{"formula": "La3In2Ga2", "sg": "C2/m", "xc": "PET-OMAD-S (machine-learned potential)", "volume of the conventional unit cell [Å³]": 381.7, "number of formula units Z": 2}
{"formula": "Rh3Sn", "sg": "Pm-3m", "xc": "rev-vdW-DF2", "volume of the conventional unit cell [Å³]": 60.85, "number of formula units Z": 1}
{"formula": "Hf1 O8 Sr1 V2", "sg": "#164", "xc": "PET-MAD-S 1.6 (machine-learned potential)", "volume of the conventional unit cell (Z = 1) [Å³]": 186.9}
{"formula": "Al1 B1 Cr2", "sg": "#194", "xc": "SevenNet-0 (machine-learned potential)", "remark": "doubtful: it relaxed to a cell whose proportions differ from the given one's by over 8%", "volume of the conventional unit cell (8 atoms) [Å³]": 87.10}
{"formula": "K1 S1 Sc1 Se1", "sg": "#160", "xc": "SCAN+rVV10", "volume of the conventional unit cell (hexagonal axes, 12 atoms) [Å³]": 290.4}
{"formula": "K2 O6 Ti1 W1", "sg": "#160", "xc": "GGA-PBE", "volume of the conventional unit cell (hexagonal axes, 30 atoms) [Å³]": 381.8, "volume per atom [Å³]": 12.72}
{"formula": "SnO2", "sg": "Fd-3m", "xc": "GGA-PBEsol", "volume of the conventional unit cell [Å³]": 696.0, "number of atoms in the cell": 24}
{"formula": "half-Heusler LiMgSb", "sg": "#216", "xc": "r2SCAN meta-GGA", "volume of the conventional unit cell (Z = 4) [Å³]": 291.7}
{"formula": "Br2 In1 Na1", "sg": "#227", "xc": "r2SCAN+rVV10", "volume of the conventional unit cell (64 atoms) [Å³]": 1953}
{"formula": "zirconium orthogermanate", "sg": "#14", "xc": "r2SCAN meta-GGA", "volume of the conventional unit cell (12 atoms) [Å³]": 132.2}
{"formula": "B2 Hg3 O6", "sg": "#167", "xc": "PET-OMAD-S+D3(BJ) (machine-learned potential)", "volume of the conventional unit cell (hexagonal axes, Z = 6) [Å³]": 865.9}
{"formula": "LuOsGe", "sg": "I4/mmm", "xc": "r2SCAN meta-GGA", "volume of the conventional unit cell [Å³]": 227.4, "number of atoms in the cell": 12, "volume per atom [Å³]": 18.95}